Calculated properties

r2SCAN gives Cu2 S1 Se3 Sn1 Zn1 (P1) a vibrational free energy at 50 K of 28 meV per atom, a vibrational free energy at 100 K of 23 meV per atom, a vibrational free energy at 200 K of 1 meV per atom, a vibrational free energy at 298 K of -32 meV per atom, a vibrational free energy at 600 K of -176 meV per atom and a vibrational free energy at 1000 K of -426 meV per atom. HSE06 gives lutetium sulfide (Lu2S3) (Pnma) (ε = +2% along [001], all other strain components zero) a calculated direct band gap of 1.627 eV.